Formula; Space group; Functional; Result
Li4B4TeSSe6; P1; DFT-r2SCAN; "conventional cell volume 287.0 Å³; number of atoms in the cell 16"
Ti3Co2Ga; P4/mmm, #123; DFT-r2SCAN; "cell volume 84.72 Å³; number of atoms in the cell 6"
ScAlSiO5; Pnnm, #58; DFT-r2SCAN; "unit cell volume 382.7 Å³; number of atoms in the cell 32"
Ba2ZrTiO6; Fm-3m, #225; DFT-PBE; "unit cell volume 558.8 Å³; number of atoms in the cell 40"
CoCuInSb; Pmn2_1, #31; DFT-HSE06; "conventional cell volume (Z = 2) 132.5 Å³; volume per atom 16.57 Å³"
Cs2Ti2Te3Se; P1, #1; DFT-HSE06; cell volume V (8 atoms) 335.1 Å³
Ba3CaO4; Cmmm, #65; DFT-r2SCAN; "cell volume 311.0 Å³; number of formula units Z 2; volume per atom 19.44 Å³"
FeCoGe2; P6/mmm, #191; DFT-r2SCAN; "conventional cell volume (Z = 3) 168.2 Å³; volume per atom 14.02 Å³"
ZrNbGa; I4/mmm, #139; r²SCAN+SOC; "cell volume 226.7 Å³; number of formula units Z 4"
Y4Ta12O35S; Cm; r²SCANh; unit cell volume (Z = 2) 1301 Å³
titanium(IV) oxide-II; -; GFN1-xTB (tight binding); unit cell volume (Z = 4) 109.9 Å³
Hg4SrAs2; R-3m, #166; DFT-r2SCAN; volume of the conventional unit cell (hexagonal axes, Z = 3) 536.0 Å³
Tl2Hg3S4; C2/c, #15; PBE+D3; "unit cell volume (36 atoms) 927.7 Å³; volume per atom 25.77 Å³"
Fe2OF4; P2/m; PBE+U; unit cell volume (Z = 2) 194.7 Å³
RhCo2; Fd-3m, #227; MACE-MPA-0 (machine-learned potential); "volume of the unit cell 293.4 Å³; number of formula units Z 8"
Pt4Cu3AgBi8; P-3m1; MACE-MPA-0 (machine-learned potential); conventional cell volume (16 atoms) 373.3 Å³
Ca6Cu2AuBi3; Immm, #71; PET-MAD-S 1.6 (machine-learned potential); "volume of the unit cell 645.9 Å³; number of atoms in the cell 24; volume per atom 26.91 Å³"
corundum-type Mg4Ta2O9; -; r²SCAN+rVV10; conventional cell volume (30 atoms) 319.5 Å³
Hf3TiN4; P21/m; DFT-r2SCAN; "cell volume V 177.4 Å³; number of atoms in the cell 16"
La2Co2PbGe3Si2; Iba2, #45; DFT-r2SCAN; "volume of the conventional unit cell 770.1 Å³; number of atoms in the cell 40"
NbMoSi4; C2/m, #12; PET-OMAD-S (machine-learned potential); "volume of the unit cell (12 atoms) 166.1 Å³; volume per atom 13.84 Å³"
Hf4AuC2S; P-6m2, #187; DFT-PBEsol; "unit cell volume 122.0 Å³; number of atoms in the cell 8; volume per atom 15.25 Å³"
ScAgTe2; P-421m; DFT-r2SCAN; "conventional cell volume 215.3 Å³; number of atoms in the cell 8"
Fe2CoPd; P4/mmm, #123; EAM (force field); "volume of the conventional unit cell 49.50 Å³; number of atoms in the cell 4"